DFT results

- layered perovskite Sr2MoO4 (space group I4/mmm), (101) surface, ending in half a plane of O over Sr: DFT-r2SCAN half the trace of the surface stress tensor (tensile positive) 0.0 N/m
- LaPt2(100) [Fd-3m] on top of CaZrO3(010) [Pnma], coincidence cell 2: r2SCAN+rVV10 closest atomic contact across the interface 2.41 Å, potential step due to the interface dipole 0.546 eV
- InGeSe3 (space group P-31m), (10-12) surface, ending in Se over Se, InGe, Se and Se: r2SCAN+rVV10 E_surf 0.35 J/m2
- beta-ReCl4: r2SCAN+rVV10 E_hull 0.0 meV per atom, energy of cohesion 3.55 eV atom⁻¹, D_calc 4.59 g/cm^3, formation energy with SOC -0.884 eV atom⁻¹
- lanthanum iridium gold arsenide La2Ir4AuAs3 (space group P-4m2, no. 115): DFT-r2SCAN unscreened free-carrier plasma energy ħω_p 3.02 eV, minimum unscreened plasma energy over polarizations 2.32 eV, position of the lowest plasmon resonance 14.27 eV, solar absorptance αs (opaque) 49 %, daylight transmission at 10 nm thickness 23 %, width of the hyperbolic frequency range 0.00 eV
- LiRaB3S6 (space group Cc, no. 9): DFT-r2SCAN E_hull 5 meV per atom, energy of cohesion 4.63 eV atom⁻¹, D_calc 2.96 g/cm^3, formation energy with SOC -1.050 eV atom⁻¹
- Rb3NaCr2Br9 (space group P-3m1): r2SCAN+U+rVV10 shifted to the HSE06 gap refractive index extrapolated to infinite wavelength 2.88, high-frequency dielectric constant 8.28, refractive index n (λ = 589 nm) 1.90, zero-frequency electronic birefringence Δn(0) 1.653, birefringence at 589 nm 1.011, direct absorption onset at α = 1 μm⁻¹ 0.43 eV
- I41/a CaZnF4(001) on I-4 ZnGa2S4(100): r2SCAN+rVV10 with HSE06 band edges band offset VBM(CaZnF4) − VBM(ZnGa2S4) -3.48 eV, band offset CBM(CaZnF4) − CBM(ZnGa2S4) 0.78 eV
- TiCuBi (space group Pmma): r2SCAN+rVV10 EFG Vzz (Ti) -4.44 ×10²¹ V/m², EFG asymmetry parameter η at the Ti site 0.37, Ti NQCC (absolute value) 26.5 MHz, frequency of the uppermost Ti NQR line 5.60 MHz, EFG Vzz (Cu) 4.83 ×10²¹ V/m², EFG asymmetry parameter η at the Cu site 0.92
- sodium mercury indium chloride NaHgInCl6 (space group P-31c, no. 163): r2SCAN+rVV10 EFG Vzz (Na) -0.038 ×10²¹ V/m², EFG asymmetry parameter η at the Na site 0.00, Na NQCC (absolute value) 0.094 MHz, frequency of the uppermost Na NQR line 0.047 MHz, EFG Vzz (In) 0.21 ×10²¹ V/m², EFG asymmetry parameter η at the In site 0.00
- lithium bismuth titanium oxide LiBiTi2O6 (space group P4mm, no. 99): DFT-PBEsol volume 12.5 Å³ per atom
- thallium cadmium neptunium oxide Tl3CdNp2O9 (space group P-3m1, no. 164): r2SCAN shifted to the HSE06 gap refractive index extrapolated to infinite wavelength 2.47, high-frequency dielectric constant 6.09, refractive index n (λ = 589 nm) 2.65, zero-frequency electronic birefringence Δn(0) 0.022, birefringence at 589 nm 0.053, direct absorption onset at α = 1 μm⁻¹ 1.88 eV
- magnesium cobalt bromide Mg3CoBr8 (space group R-3m, no. 166): r2SCAN+U+rVV10 3d orbital population per Co atom (occupied states) 7.3, centre of gravity of the occupied Co 3d states with respect to the top of the valence band -3.30 eV, 4p orbital population per Br atom (occupied states) 5.7, centre of gravity of the occupied Br 4p states with respect to the top of the valence band -1.77 eV
- RaGeTeO6 (space group P-6c2, no. 188): DFT-r2SCAN EFG Vzz (Te) 2.17 ×10²¹ V/m², EFG asymmetry parameter η at the Te site 0.00, EFG Vzz (O) 10.2 ×10²¹ V/m², EFG asymmetry parameter η at the O site 0.78, O NQCC (absolute value) 6.30 MHz, frequency of the uppermost O NQR line 1.73 MHz
- La6FeRuBi2 (space group R3m): DFT-PBEsol (remark: doubtful: the cell and its end members may not have kept one structure) excess enthalpy over a mechanical mixture of R3m La3FeBi and R3m La3RuBi -0.679 meV per atom
- C4H7O2N (space group P21, no. 4): r2SCAN+rVV10 energy separation between the two highest valence bands 0.00 eV
- 1T-ZrS2 (space group P-3m1, no. 164): r2SCAN+rVV10 and r2SCAN frequency ω of the strongest infrared-active mode 163 cm⁻¹, intensity of the strongest IR band 2360 km/mol, total intensity of the IR-active modes 2461 km/mol, highest polar longitudinal optical phonon frequency 350 cm⁻¹
- intermetallic Mg5Pd4Ga (space group P4/mmm, no. 123): DFT-r2SCAN 11 component of the elastic stiffness tensor in Voigt notation 105 GPa, 12 component of the elastic stiffness tensor in Voigt notation 97.1 GPa, 13 component of the elastic stiffness tensor in Voigt notation 72.6 GPa, 33 component of the elastic stiffness tensor in Voigt notation 116 GPa, 44 component of the elastic stiffness tensor in Voigt notation 60.5 GPa, 66 component of the elastic stiffness tensor in Voigt notation 57.3 GPa
- intermetallic TiPdPt2 (space group P4/mmm, no. 123): DFT-r2SCAN Ti 3d projected DOS at the Fermi level (states/eV per Ti atom) 0.55, Pd 4d projected DOS at the Fermi level (states/eV per Pd atom) 0.063, Pt 5d projected DOS at the Fermi level (states/eV per Pt atom) 0.072
- palladium platinum sulfide PdPt4S8 (space group R-3m, no. 166): DFT-r2SCAN wavelength of the reflectance dip 720 nm, reflectance at the dip 35 %
- sodium lithium cerium selenide NaLiCeSe3 (space group P21/m, no. 11): DFT-HSE06 computed bandgap energy 1.68 eV
- Ti4Si3Pt (space group Cmmm, no. 65): DFT-PBEsol (remark: doubtful: it relaxed to a cell whose proportions differ from the given one's by over 8%) bulk modulus 170 GPa
- intermetallic HfCd2In (space group P4/mmm, no. 123): DFT-r2SCAN Bader partial charge averaged over Hf sites 1.24 e, Bader partial charge averaged over Cd sites -0.38 e, Bader partial charge averaged over In sites -0.48 e
- intermetallic MgAg3 (space group Pmmm, no. 47): DFT-HSE06 (remark: doubtful: it includes the strain energy of another functional's geometry) heat of formation -0.12 eV atom⁻¹